{"compound": "triclinic GaPSSe3", "space_group": "P1", "method": "HSE06 hybrid DFT", "theoretical direct band gap [eV]": 2.90, "theoretical band gap in the presence of spin-orbit coupling [eV]": 2.39}
{"compound": "orthorhombic AuSiTe", "space_group": "Pnma", "method": "r2SCAN+rVV10", "imaginary part of the interband dielectric function at 0.5 eV": 2.6, "imaginary part of the interband dielectric function at 0.75 eV": 4.9, "imaginary part of the interband dielectric function at 1 eV": 10, "imaginary part of the interband dielectric function at 1.25 eV": 10, "imaginary part of the interband dielectric function at 1.5 eV": 11, "imaginary part of the interband dielectric function at 2 eV": 10}
{"compound": "triclinic Ba2H2O34PdS10", "space_group": "P-1", "method": "r2SCAN meta-GGA", "H–O nearest-neighbor distance [Å]": 1.01, "S–O nearest-neighbor distance [Å]": 1.42, "Pd–O nearest-neighbor distance [Å]": 2.02, "Ba–O nearest-neighbor distance [Å]": 2.73}
{"compound": "Lu3IrO7", "space_group": "P21/m", "system": "(100) surface, ending in half a plane of O over O and, on the other side, ending in half a plane of O over 3 O", "method": "r2SCAN meta-GGA", "mean specific surface energy [J/m^2]": 1.17, "mean direction-averaged surface stress (tensile positive) [N/m]": 2.6}
{"compound": "orthorhombic KVO2(IO3)2·H2O", "space_group": "P2_12_12_1", "method": "HSE06 hybrid DFT", "theoretical direct band gap [eV]": 4.57, "theoretical band gap in the presence of spin-orbit coupling [eV]": 4.45, "theoretical direct gap Eg,dir with spin-orbit coupling included [eV]": 4.53}
{"compound": "monoclinic C14H10O4S2", "space_group": "C2/c", "method": "r2SCAN+rVV10 shifted to the HSE06 gap", "index of refraction at 589 nm for light polarized 25° from the c-axis": 1.82, "refractive index at 589 nm for light polarized along b": 1.89, "principal refractive index at 589 nm (23° from a)": 2.15}
{"compound": "tetragonal AsBaFZn", "space_group": "P4/nmm", "method": "r2SCAN meta-GGA", "vibrational Helmholtz free energy at 50 K [meV/atom]": 27, "vibrational Helmholtz free energy at 100 K [meV/atom]": 22, "vibrational Helmholtz free energy at 200 K [meV/atom]": 1, "vibrational Helmholtz free energy at 298 K [meV/atom]": -32, "vibrational Helmholtz free energy at 600 K [meV/atom]": -176, "vibrational Helmholtz free energy at 1000 K [meV/atom]": -426}
{"compound": "monoclinic InNi2S2Se", "space_group": "Cc", "method": "r2SCAN meta-GGA", "occupied Se 4p band centre relative to the VBM [eV]": -3.92, "S 3p electron count per atom (filled states)": 4.7, "occupied S 3p band centre relative to the VBM [eV]": -4.55}
{"compound": "MnCo2Pd", "space_group": "P4mm", "method": "r2SCAN meta-GGA", "lowest zone-centre optic mode frequency (negative when imaginary) [cm^-1]": 118.8}
{"compound": "hexagonal MoN (molybdenum nitride)", "space_group": "P6_3/mmc", "system": "(11-20) plane strained biaxially by +2.4%, remaining dimensions unchanged", "method": "DFT (PBEsol)", "theoretical Eg [eV]": 0.0, "lab value": "unstrained MoN (phase not stated): band gap = 0 eV (a metal, no gap)"}
{"compound": "MnNi5Al", "space_group": "P4/mmm", "method": "SevenNet-l3i5 (machine-learned potential)", "remark": "not the ground state", "Debye temperature from elastic constants [K]": 410.2}
{"compound": "CaLaNi2Si4", "space_group": "Amm2", "method": "SevenNet-l3i5 (machine-learned potential)", "volume per atom [A^3/atom]": 18}